DFT results

Ni6CSn2 in P-62m was studied in DFT-PBE, where its lowest ω_opt(Γ) (< 0 if imaginary) equals 31.70 cm⁻¹. Within DFT-r2SCAN, Ir2YB2C in I4/mmm is found to have a mass density of 11.22 g/cc, a ΔE vs. competing phases of 61 meV per atom, a cohesive energy (E_coh) of 7.03 eV/atom and an electronic density of states at the Fermi level N(EF) of 0.31 per eV per atom. Within MACE-MPA-0+D3(BJ) (machine-learned potential), a 2D sheet of GaInSSe in P6_3mc (4 layers) is found to have a cleavage energy of 0.33 J m-2. ZnBaO2 in P3_121 was studied in DFT-r2SCAN, where its high-frequency dielectric constant equals 3.88, its lowest zone-center optical phonon frequency equals 76 cm⁻¹ and its highest optical phonon frequency for q → 0 including the nonanalytic term equals 630 cm⁻¹. Within DFT-r2SCAN, MgYCsTe2Se in Cmcm is found to have a mass density of 4.52 g/cc, a ΔE vs. competing phases of 1 meV per atom and a cohesive energy (E_coh) of 3.87 eV/atom. B2 RuV in Pm-3m was studied in DFT-r2SCAN (remark: doubtful), where its Fermi-surface average of vF equals 3.035 10⁵ m/s. Within DFT-PBE, NaCrS2 in R3m is found to have a mass density of 3.18 g/cc, a ΔE vs. competing phases of 15 meV per atom and a cohesive energy (E_coh) of 3.78 eV/atom. As measured, NaCrS2 (caswellsilverite, R-3m) has a density of 3.3 g/cm³ (calculated from cell, X-ray). Within r2SCAN+rVV10, SnGaNi6 in P-6m2 (remark: the magnetic order is undecided) is found to have a maximum local magnetic moment of 0.09 Bohr magnetons, a magnetization of 0.05 T, an absolute value of the spin polarization at EF of 54 % and a ferromagnetic stabilization energy relative to the lowest competing magnetic order of 0.4 meV per magnetic atom. Within DFT-r2SCAN, InMg2KS4 in I-42m is found to have a net magnetization of 0.00 μ_B/atom. Within DFT-r2SCAN, WP in P-6m2 (no spin) is found to have a formation enthalpy of -0.43 eV/atom. Sn3GeTeS3 in Pmn2_1 was studied in DFT-r2SCAN, where its net magnetization equals 0.00 μ_B/atom. RhH2 in Fm-3m was studied in derived from r2SCAN and from Eliashberg theory (on PBEsol's linear response), where its Bc(0 K) equals 0 mT.